{"compound": "BaAg3Al2", "space_group": "Cmcm, No. 63", "method": "DFT (r2SCAN)", "Al quadrupolar coupling constant CQ (absolute value) [MHz]": 2.66, "highest-frequency Al NQR line [MHz]": 0.795}
{"compound": "Sr3NiInO6", "space_group": "C2/c, No. 15", "method": "r2SCAN+U", "In quadrupolar coupling constant CQ (absolute value) [MHz]": 222, "highest-frequency In NQR line [MHz]": 36.8}
{"compound": "ZrMoSi", "space_group": "Pnma, No. 62", "method": "DFT (r2SCAN)", "Mo quadrupolar coupling constant CQ (absolute value) [MHz]": 3.42, "highest-frequency Mo NQR line [MHz]": 0.914, "Vzz(Si) [×10²¹ V/m²]": -1.44, "electric field gradient asymmetry η at the silicon nucleus": 0.39}
{"compound": "NaLiTiS3", "space_group": "P21/m", "method": "DFT (r2SCAN)", "Li quadrupolar coupling constant CQ (absolute value) [MHz]": 0.051, "highest-frequency Li NQR line [MHz]": 0.026, "Vzz(Ti) [×10²¹ V/m²]": -0.82, "electric field gradient asymmetry η at the titanium nucleus": 0.24, "Ti quadrupolar coupling constant CQ (absolute value) [MHz]": 4.90, "highest-frequency Ti NQR line [MHz]": 1.04}
{"compound": "ordered Mg0.25Zn0.75Ni", "space_group": "P4/mmm, No. 123", "method": "DFT (r2SCAN)", "Ni quadrupolar coupling constant CQ (absolute value) [MHz]": 6.57, "highest-frequency Ni NQR line [MHz]": 3.32}
{"compound": "NiCu2Au4", "space_group": "I4/mmm", "method": "DFT (r2SCAN)", "Cu quadrupolar coupling constant CQ (absolute value) [MHz]": 8.23, "highest-frequency Cu NQR line [MHz]": 4.15}
{"compound": "CsGeTaS5", "space_group": "P-1, No. 2", "method": "r2SCAN+rVV10", "Ge quadrupolar coupling constant CQ (absolute value) [MHz]": 26.9, "highest-frequency Ge NQR line [MHz]": 4.35, "Vzz(Ta) [×10²¹ V/m²]": 7.56, "electric field gradient asymmetry η at the tantalum nucleus": 0.81, "Ta quadrupolar coupling constant CQ (absolute value) [MHz]": 580, "highest-frequency Ta NQR line [MHz]": 116}
{"compound": "RbMgHgBr5", "space_group": "C2/c, No. 15", "method": "r2SCAN+rVV10", "Mg quadrupolar coupling constant CQ (absolute value) [MHz]": 4.71, "highest-frequency Mg NQR line [MHz]": 1.25}
{"compound": "BaAg2CrS4", "space_group": "I-42m, No. 121", "method": "DFT (r2SCAN)", "S quadrupolar coupling constant CQ (absolute value) [MHz]": 9.84, "highest-frequency S NQR line [MHz]": 4.92}
{"compound": "Sr2Pd6AuSb", "space_group": "C2/m", "method": "DFT (r2SCAN)", "Sb quadrupolar coupling constant CQ (absolute value) [MHz]": 202, "highest-frequency Sb NQR line [MHz]": 59.6}
{"compound": "SrCu2AgSb2", "space_group": "P-3m1, No. 164", "method": "DFT (r2SCAN)", "Sb quadrupolar coupling constant CQ (absolute value) [MHz]": 84.4, "highest-frequency Sb NQR line [MHz]": 25.3}
{"compound": "Ta2Pd8Al", "space_group": "Immm", "method": "DFT (r2SCAN)", "Al quadrupolar coupling constant CQ (absolute value) [MHz]": 6.31, "highest-frequency Al NQR line [MHz]": 1.70}